According to r²SCAN, ScAl(BO$_{3}$)$_{2}$ (R-3) has a unit cell volume (hexagonal axes, 30 atoms) of 267.6 Å³ and a volume per atom of 8.920 Å³.
According to r²SCAN, calcium magnesium manganese nitride (CaMgMnN$_{2}$) (P2$_{1}$/m) has a conventional cell volume of 128.5 Å³, a number of atoms in the cell of 10 and a volume per atom of 12.85 Å³.
According to PET-OMAD-S (machine-learned potential), cubic rubidium magnesium fluoride has a cell volume (Z = 1) of 66.97 Å³ and a volume per atom of 13.39 Å³.
At the r²SCAN level, Mg$_{2}$La$_{2}$N$_{2}$SO (Pm) shows a cell volume V of 149.0 Å³ and a number of atoms in the cell of 8.
According to SevenNet-l3i5+D3(BJ) (machine-learned potential), TiAs$_{2}$O$_{6}$Cl$_{2}$ (P-3) has a conventional cell volume of 217.2 Å³, a number of atoms in the cell of 11 and a volume per atom of 19.74 Å³.
According to r²SCAN, lanthanum copper hafnium sulfide (La$_{3}$CuHfS$_{7}$) (P6$_{3}$) (remark: doubtful: it relaxed to a cell whose proportions differ from the given one's by over 8%) has a unit cell volume of 576.2 Å³, a number of atoms in the cell of 24 and a volume per atom of 24.01 Å³.
At the r2SCAN+rVV10 level, GaSCl (R3m) shows a unit cell volume (hexagonal axes) of 208.6 Å³ and a number of formula units Z of 3.
According to PET-OMat-S (machine-learned potential), potassium lithium arsenide (K$_{2}$LiAs) (Cmcm) has a unit cell volume of 497.9 Å³ and a number of atoms in the cell of 16.
According to MACE-MPA-0 (machine-learned potential), Zr3Se (Cmcm) has a unit cell volume of 330.9 Å³ and a number of atoms in the cell of 16.
At the r2SCAN+D3(BJ)+SOC level, NbRh$_{2}$Zn intermetallic (I4/mmm) shows a unit cell volume (8 atoms) of 114.8 Å³ and a volume per atom of 14.35 Å³.
At the r²SCAN level, Al2GeO5 (C2/c) shows a unit cell volume (32 atoms) of 288.3 Å³.
According to r2SCAN+D3(BJ), Bi2Se2ICl (Cm) has a unit cell volume of 792.7 Å³ and a number of atoms in the cell of 24.